First-principles data

| Crystal | Space group | Theory | Result |
|---|---|---|---|
| MgSc2Zr | P4/mmm | BEEF-vdW | cell volume 94.57 Å³; number of formula units Z 1; volume per atom 23.64 Å³ |
| Au$_{2}$CdGeS$_{4}$ | Pmn2$_{1}$ | PET-MAD-S 1.6 (machine-learned potential) | volume of the conventional unit cell 368.7 Å³; number of atoms in the cell 16 |
| SrTa2V2O11 | Cc | DFT (r2SCAN) | unit cell volume 944.6 Å³; number of formula units Z 4 |
| CaMg$_{2}$P$_{2}$ | P$\bar{3}$m1 | DFT (r2SCAN) | volume of the conventional unit cell (Z = 1) 107.6 Å³ |
| A15 niobium-germanium | Pm$\bar{3}$n | OFR2 | unit cell volume 134.1 Å³; number of formula units Z 2 |
| YPd7 | Fm-3m | HSE12 | unit-cell volume 511.8 Å³; number of formula units Z 4 |
| Ba$_{2}$Cd$_{2}$SbAs$_{2}$ | C2/m | r2SCAN+rVV10 | unit cell volume (28 atoms) 849.8 Å³ |
| TlCdInI$_{3}$Br$_{3}$ | P1 | r2SCAN+rVV10 | cell volume 331.5 Å³; number of formula units Z 1 |